Computed values

crystal, symmetry, method, remark, result
rhombohedral Bi2ZnK2Cs2, #166, SOGGA, -, volume of the conventional unit cell (hexagonal axes) 992.1 Å³; number of formula units Z 3
orthorhombic GaCu2Zr2, #71, DFT (r2SCAN), -, volume of the conventional unit cell (10 atoms) 168.1 Å³
HfMo3SSe5Te2, Pm, rVV10, -, volume of the conventional unit cell (12 atoms) 276.9 Å³; volume per atom 23.07 Å³
SnO2, P6222, PBE+D3(BJ), -, volume of the conventional unit cell (9 atoms) 205.7 Å³
Li2TaSbO6, R-3, DFT-PBE, -, "volume of the conventional unit cell (hexagonal axes, Z = 3) 324.0 Å³"
monoclinic VTl2F6, #12, r2SCAN+U, -, volume of the conventional unit cell 286.2 Å³; number of atoms in the cell 18; volume per atom 15.90 Å³
trigonal Sn18MoHf36P17, #164, DFT (r2SCAN), -, volume of the conventional unit cell 1487 Å³; number of atoms in the cell 72
tetragonal Sn2Na, #129, DFT (r2SCAN), -, volume of the conventional unit cell 186.7 Å³; number of atoms in the cell 6; volume per atom 31.12 Å³
hexagonal AuBaO2, #194, HISS, -, volume of the conventional unit cell (8 atoms) 183.9 Å³
orthorhombic Al2FeMn2B2, #65, DFT-PBEsol, -, volume of the conventional unit cell 134.9 Å³; number of atoms in the cell 14
Mg3HgTe4, R3m, DFT (r2SCAN), -, volume of the conventional unit cell (hexagonal axes) 821.1 Å³; number of formula units Z 3
cubic Au2RbNa, #225, PET-OMAD-S (machine-learned potential), -, volume of the conventional unit cell 440.9 Å³; number of formula units Z 4; volume per atom 27.56 Å³
tetragonal InY2La, #123, DFT (r2SCAN), -, volume of the conventional unit cell (Z = 1) 124.9 Å³
cubic LiF, #225, DFT (r2SCAN), -, volume of the conventional unit cell 63.52 Å³; number of atoms in the cell 8
κ-Mo4Zr9O3, -, DFT (r2SCAN), -, volume of the conventional unit cell 550.7 Å³; number of atoms in the cell 32
Ni7Pd9, I4/mmm, HISS, doubtful: it relaxed to a cell whose proportions differ from the given one's by over 8%, volume of the conventional unit cell (32 atoms) 448.2 Å³; volume per atom 14.01 Å³
orthorhombic MgCaSrP2, #36, DFT (r2SCAN), -, volume of the conventional unit cell 498.9 Å³; number of formula units Z 4
monoclinic Fe2ScTbSi4, #11, DFT (r2SCAN), -, volume of the conventional unit cell (Z = 2) 248.6 Å³
monoclinic Sn5S6, #12, DFT (r2SCAN), -, volume of the conventional unit cell 588.9 Å³; number of atoms in the cell 22
trigonal AgKTeI6, #149, r2SCAN+rVV10, -, volume of the conventional unit cell (9 atoms) 377.6 Å³
orthorhombic Au3Si, #65, DFT (LDA), -, volume of the conventional unit cell 131.5 Å³; number of atoms in the cell 8
tetragonal Be4Co, #87, DFT (r2SCAN), -, volume of the conventional unit cell 81.30 Å³; number of formula units Z 2
orthorhombic InZn4La, #65, DFT-PBEsol, -, volume of the conventional unit cell 226.8 Å³; number of atoms in the cell 12; volume per atom 18.90 Å³
tetragonal W3Nb2Ta, #123, r2SCAN+SOC, -, volume of the conventional unit cell 100.8 Å³; number of atoms in the cell 6; volume per atom 16.80 Å³
double perovskite OsBa2LiO6, -, DFT (r2SCAN), -, volume of the conventional unit cell 531.2 Å³; number of atoms in the cell 40
trigonal BiIn2Au, #164, r2SCAN+rVV10, -, volume of the conventional unit cell (32 atoms) 836.5 Å³
Sr5Ge2Te2, Cmce, r2SCAN+rVV10, -, volume of the conventional unit cell (Z = 4) 1175 Å³
tetragonal Hg5Se4Te, #119, PBEsol+D3(BJ), -, volume of the conventional unit cell 582.3 Å³; number of formula units Z 2
tetragonal Mn2CsF5, #97, DFT (r2SCAN), -, volume of the conventional unit cell (Z = 2) 315.7 Å³
PbGeTe3, P-31m, rVV10, -, volume of the conventional unit cell 340.2 Å³; number of formula units Z 2; volume per atom 34.02 Å³
C13H22N2O2, P-1, r2SCAN+rVV10, -, volume of the conventional unit cell (78 atoms) 604.5 Å³
monoclinic RaB2F8, #12, DFT (r2SCAN), -, volume of the conventional unit cell 291.9 Å³; number of formula units Z 2; volume per atom 13.27 Å³